HfO$_{2}$(101) [P4$_{2}$/nmc] with a Rh(111) [Fm$\bar{3}$m] overlayer was studied in r²SCAN+rVV10 (remark: this method failed a lab check: work of separation), where its ideal work of separation equals 1.57 J/m2.
Fe(110) [Im$\bar{3}$m] with a Fe$_{3}$Si(110) [Fm$\bar{3}$m] overlayer was studied in r²SCAN+rVV10, where its ideal work of separation equals 5.41 J/m2, its shortest distance across the interface equals 2.40 Å and its contact potential difference (CPD) equals -0.233 eV.
Within r²SCAN+rVV10, GaSe(0001) [P$\bar{6}$m2] with an AgCuS(001) [Cmcm] overlayer is found to have an ideal work of separation of 0.35 J/m2, a shortest distance across the interface of 2.73 Å and an interface dipole Δ of 1.22 eV.
Within r²SCAN+rVV10, Ba$_{2}$ZrO$_{4}$(001) [I4/mmm] with a PbS(100) [Fm$\bar{3}$m] overlayer is found to have an ideal work of separation of 0.942 J/m2, a shortest distance across the interface of 2.70 Å and an interface dipole Δ of 2.23 eV.
Within r²SCAN+rVV10, FeBO$_{3}$(10$\bar{1}$4) [R$\bar{3}$c] with an Al(100) [Fm$\bar{3}$m] overlayer (remark: this method failed a lab check: work of separation) is found to have an ideal work of separation of 1.49 J/m2.
Within r²SCAN+rVV10, TbN(100) [Fm$\bar{3}$m] with a SrSiO$_{3}$(11$\bar{1}$) [C2/c] overlayer is found to have an ideal work of separation of 0.674 J/m2, a shortest distance across the interface of 2.25 Å and an interface dipole Δ of 0.0642 eV.
Within r²SCAN+rVV10, Zr(0001)/Ta-terminated ε-Fe2N-structured Ta$_{2}$N(0001) (remark: this method failed its lab check) is found to have an ideal work of separation of 4.61 J/m2, a work of adhesion (capped at twice the metal surface energy) of 3.90 J/m2 and a wetting angle θ of 0 degrees.
Bi$_{2}$Se$_{3}$(0001) [R$\bar{3}$m] with a CoPt(100) [P4/mmm] overlayer was studied in r²SCAN+rVV10 (remark: this method failed a lab check: work of separation), where its ideal work of separation equals 1.74 J/m2.